| Crystal | Space group | Functional | Result |
|---|---|---|---|
| ScY3 | P6_3/mmc, No. 194 | r2SCAN | Y local moment 0.37 Bohr magnetons; Sc local moment 0.56 Bohr magnetons |
| EuGeBr4 | C2, No. 5 | r2SCAN+rVV10 | Eu local moment 6.88 Bohr magnetons |
| Ni3Co3Ta2 | Pmmm, No. 47 | r2SCAN | Ta local moment -0.11 Bohr magnetons |
| GaPtSr2 | P2_1/m, No. 11 | r2SCAN | Pt local moment 0.06 Bohr magnetons; Ga local moment 0.05 Bohr magnetons |
| Pt2Ni5Sb | Fmmm, No. 69 | r2SCAN | Pt local moment 0.18 Bohr magnetons |
| In4ZrY3 | P4/mmm, No. 123 | r2SCAN | Zr local moment 0.49 Bohr magnetons |
| MoP2O7 | P21 | r2SCAN+U | Mo local moment 1.14 Bohr magnetons |
| NiFeScP2 | I-4m2, No. 119 | r2SCAN | Fe local moment 1.45 Bohr magnetons; Ni local moment 0.23 Bohr magnetons |
| V2PaCaO8 | I-4m2, No. 119 | r2SCAN | Pa local moment 0.25 Bohr magnetons |
| V14WFe | Cmmm | r2SCAN | W local moment -0.15 Bohr magnetons; Fe local moment -1.76 Bohr magnetons |
| CrYF6 | C2/m, No. 12 | r2SCAN+U+rVV10 | Cr local moment 2.39 Bohr magnetons |
| PtMn2Te6 | P-31m, No. 162 | r2SCAN+rVV10 | Mn local moment 3.69 Bohr magnetons; Te local moment -0.13 Bohr magnetons |
| CsNa2PuCl6 | R3 | r2SCAN+rVV10 | Pu local moment 4.71 Bohr magnetons |
| PaNiCsS3 | P2_1/m, No. 11 | r2SCAN+rVV10 | Ni local moment -0.22 Bohr magnetons; Pa local moment 0.23 Bohr magnetons |
| RhNiCsBr6 | P312, No. 149 | r2SCAN+U+rVV10 | Ni local moment 1.64 Bohr magnetons; Br local moment 0.04 Bohr magnetons |
| AmAlBa2O5 | P2_1, No. 4 | r2SCAN | Am local moment 5.27 Bohr magnetons |
| NiPd2Cu | P4/mmm | r2SCAN | Ni local moment 0.94 Bohr magnetons; Pd local moment 0.23 Bohr magnetons |
| La3NpO4Cl4 | P4mm | r2SCAN+U | Np local moment 3.42 Bohr magnetons |
| Pt2Pd3V | Cmmm, No. 65 | r2SCAN | V local moment 1.51 Bohr magnetons; Pt local moment -0.07 Bohr magnetons |
| cerium oxide fluoride | P4/nmm, No. 129 | r2SCAN+U | Ce local moment 0.93 Bohr magnetons |
| TcCdSr2O6 | P-1, No. 2 | r2SCAN | Tc local moment 0.53 Bohr magnetons |
| A-site-ordered Mn2YBaO6 | C2/m, No. 12 | r2SCAN+U | Mn local moment 3.12 Bohr magnetons |
| VNpNaCl6 | P-31c, No. 163 | r2SCAN+U | Np local moment 3.71 Bohr magnetons; V local moment 2.50 Bohr magnetons |
| C10H13Cl3CoN4 | Cc, No. 9 | r2SCAN+rVV10 | Co local moment 2.40 Bohr magnetons |